Computed values

Task: estimate the AM05 result for orthorhombic cesium gadolinium mercury selenide (CsGdHgSe3) (Cmcm, orthorhombic).
Answer: formation energy -1.26 eV/atom